{"formula": "indium arsenide/In0.875Al0.125As0.8125P0.1875, coherently strained to (001)-oriented InAs", "xc": "HSE06 with spin–orbit coupling", "electron barrier from the first layer into the second [eV]": 0.247, "hole barrier from the first layer into the second [eV]": 0.059, "calculated first layer's gap [eV]": 0.300, "calculated second layer's gap [eV]": 0.606}
{"formula": "β-Al0.25In0.5Ga1.25O3/β-AlGa0.75In0.25O3, coherently strained to (−201)-oriented β-Al0.25In0.25Ga1.5O3", "xc": "a dielectric-dependent hybrid with spin–orbit coupling", "electron barrier from the first layer into the second [eV]": 0.613, "calculated first layer's gap [eV]": 4.65, "calculated second layer's gap [eV]": 5.64}
{"formula": "In0.125Ga0.875N/In0.125Al0.125Ga0.75N on GaN(0001)", "xc": "HSE06 with spin–orbit coupling", "electron barrier from the first layer into the second [eV]": 0.147, "calculated first layer's gap [eV]": 2.75, "calculated second layer's gap [eV]": 2.93}
{"formula": "Al0.6875In0.3125N/Al0.875In0.125N, coherently strained to (0001)-oriented GaN", "xc": "HSE06 with spin–orbit coupling", "electron barrier from the first layer into the second [eV]": 0.887, "calculated first layer's gap [eV]": 2.91, "calculated second layer's gap [eV]": 4.34}
{"formula": "Ga0.125In0.875As/GaSb0.25As0.75, coherently strained to (110)-oriented InP", "xc": "HSE06 with spin–orbit coupling", "electron barrier from the first layer into the second [eV]": 0.231, "hole barrier from the first layer into the second [eV]": -0.139, "calculated first layer's gap [eV]": 0.410, "calculated second layer's gap [eV]": 0.501}
{"formula": "In0.3125Al0.6875As/In0.125Al0.875As on GaAs0.75Sb0.25(001)", "xc": "HSE06 with spin–orbit coupling", "electron barrier from the first layer into the second [eV]": -0.131, "hole barrier from the first layer into the second [eV]": 0.107, "calculated first layer's gap [eV]": 1.900, "calculated second layer's gap [eV]": 1.875}
{"formula": "potassium tantalate/strontium stannate, coherently strained to (001)-oriented KTaO3", "xc": "a dielectric-dependent hybrid with spin–orbit coupling", "remark": "this method failed a lab check: barrier for electrons", "electron barrier from the first layer into the second [eV]": 0.322}
{"formula": "MgSe/CdSe on MgSe(001)", "xc": "HSE06 with spin–orbit coupling", "electron barrier from the first layer into the second [eV]": -1.30, "hole barrier from the first layer into the second [eV]": -0.901, "calculated first layer's gap [eV]": 3.52, "calculated second layer's gap [eV]": 1.33}
{"formula": "yttrium scandate/YLu0.5Ga0.5O3, coherently strained to (001)-oriented Na0.5Ag0.5SbO3", "xc": "a dielectric-dependent hybrid with spin–orbit coupling", "remark": "this method failed a lab check: barrier for electrons", "electron barrier from the first layer into the second [eV]": 0.050}
{"formula": "gallium nitride/In0.125Al0.6875Ga0.1875N, coherently strained to (10−10)-oriented GaN", "xc": "HSE06 with spin–orbit coupling", "electron barrier from the first layer into the second [eV]": 0.274, "calculated first layer's gap [eV]": 3.222}
{"formula": "AlSb0.25P0.75/Ga0.875In0.125P, coherently strained to (001)-oriented AlAs0.0625P0.9375", "xc": "HSE06 with spin–orbit coupling", "electron barrier from the first layer into the second [eV]": 0.625, "hole barrier from the first layer into the second [eV]": 0.364, "calculated first layer's gap [eV]": 1.20, "calculated second layer's gap [eV]": 2.19}
{"formula": "germanium/GaSb0.25P0.75, coherently strained to (110)-oriented Ge", "xc": "HSE06 with spin–orbit coupling", "remark": "this method failed a lab check: barrier for electrons", "electron barrier from the first layer into the second [eV]": 0.300}